Cs3TaS4 [I-43m]
functional: r2SCAN+rVV10
total spin moment: 0.00 μB per formula unit

MoCo [P-6m2]
functional: GGA-PBE
remark: another spin order may be lower
magnetic moment per formula unit: 0.64 μB

GaGe2P [Pmm2]
functional: HSE
total magnetic moment per formula unit: 0.00 Bohr magnetons

Fe14CoNi [I4/mmm]
functional: rSCAN
remark: another spin order may be lower
total spin moment per formula unit: 39.51 μB

CsLa8Au2Ge2As5Te2 [R3m]
functional: r2SCAN+rVV10
magnetic moment: 0.00 μB/formula unit

CsAu2Bi2 [P2_1/m]
functional: r2SCAN+rVV10
magnetic moment per formula unit: 0.00 μB

Ag2BeGeSe4 [I-42m]
functional: r2SCAN+rVV10
net moment per formula unit: 0.00 μB

Ti3MoN [Pm-3m]
functional: r²SCAN
net moment per formula unit: 0.00 μB

Pd2O3F2 [C2/m]
functional: r²SCAN
magnetic moment: 0.00 μB/formula unit

GdMgPd [P-62m]
functional: r²SCAN
total magnetic moment: 7.6 μB per formula unit

RbBaAlF6 [P63mc]
functional: r2SCAN+rVV10
magnetic moment: 0.00 μB per formula unit

VCu [P4/nmm]
functional: r²SCAN
net magnetic moment: 0.00 μB per formula unit

In4Si2O8(OH)F3 [Pc]
functional: r²SCAN
net magnetic moment: 0.00 μB/formula unit

CdGa3Sb4 [P-43m]
functional: r²SCAN
total magnetic moment per formula unit: 0.00 Bohr magnetons

KHoTi2O6 [Pmn2_1]
functional: r²SCAN
remark: 4f moments left out
total magnetic moment per formula unit: 0.00 μB

SrCo2Ga [Pmmn]
functional: r²SCAN
remark: another spin order may be lower
magnetic moment: 2.71 μB per formula unit

chalcopyrite GaAlAs2 [I-42d]
functional: optB86b-vdW
magnetic moment: 0.00 μB per formula unit

Nb7Pt [R-3m]
functional: r²SCAN
total magnetic moment per formula unit: 0.00 μB

Bi2O3 [P3]
functional: r²SCAN
total spin moment: 0.00 μB per formula unit

LaWSbO6 [P2_12_12_1]
functional: GGA-PBEsol
magnetic moment: 0.00 μB/formula unit

LaRuGe3 [I4mm]
functional: r²SCAN
total magnetic moment: 0.00 μB per formula unit

SmLu2Pd2 [R3]
functional: r²SCAN
remark: 4f moments left out
total magnetic moment: 0.00 μB/formula unit

Tl2SnO3 [Cmcm]
functional: r²SCAN
total magnetic moment per formula unit: 0.00 μB

Fe2Mo2O9 [R-3]
functional: r2SCAN+U
net magnetic moment: 0.00 μB/formula unit